DFT results

SrScPO in Pmc2₁, no. 26 | HSE06 | theoretical E_gap: 2.23 eV